Computed values

Formula	Symmetry	Theory	Result
In5Ba2P5	Pnma, #62	r²SCAN+rVV10	unit cell volume 1265 Å³; number of atoms in the cell 48
Mg3Pt3Zn2	Immm	PET-OMat-S (machine-learned potential)	conventional cell volume (16 atoms) 249.9 Å³; volume per atom 15.62 Å³